Simulation summary

According to HSE, MnN2Ti [P63mc] has a calculated minimum direct band gap of 1.65 eV.
According to r²SCAN+rVV10, Cl2F4SnTl2 [C2/m] has a mh* (∥ b) of 0.74 m_0, a m*h (29° off [10−1]) of 6.0 m_0 and a m*h (13° off [101]) of 12 m_0.
At the r²SCAN+rVV10 level, AsBaLi [P-6m2] shows a per-axis rms displacement of Li atoms from equilibrium at 0 K of 0.088 Å, a per-axis rms displacement of Ba atoms from equilibrium at 0 K of 0.041 Å and a per-axis rms displacement of As atoms from equilibrium at 0 K of 0.047 Å.
According to r²SCAN, Mg2ScY [P4/mmm] has an abs. cross section per particle volume (small sphere in water, 400–700 nm) of 22 μm²/μm³ and an abs. cross section per particle volume (small sphere in water, 700–1350 nm) of 7.0 μm²/μm³.
At the r²SCAN + SOC level, CaCoSi2 [R-3m] shows a magneto-crystalline anisotropy energy E_MCA of -0.16 meV per magnetic atom and a net spin magnetization of 0.15 T.
According to r²SCAN+rVV10, AgBi2S3Te [R-3m] has an EFG tensor eigenvalue Vzz for Ag of 13.3 ×10²¹ V/m², a quadrupole asymmetry parameter for silver of 0.00, an EFG tensor eigenvalue Vzz for Te of 21.3 ×10²¹ V/m², a quadrupole asymmetry parameter for tellurium of 0.00, an EFG tensor eigenvalue Vzz for S of 2.19 ×10²¹ V/m² and a quadrupole asymmetry parameter for sulfur of 0.38.
According to DD-RSH-CAM with spin-orbit coupling, double perovskite Ca2O6SbSc has a calculated Eg of 7.55 eV.
According to r²SCAN+rVV10, C26H18N6PtS4 [P-1] has a ΔHf of 0.08 eV atom⁻¹.